{"compound": "Ta/CdSe (0001) interface", "method": "r²SCAN with HSE06 band edges", "remark": "this method failed a lab check: a barrier's change between two contacts on one III–V crystal; this method failed a lab check: a barrier's change between two nitrides or other such compounds on Si or Ge", "n-SBH [eV]": -0.459, "p-SBH [eV]": 1.87}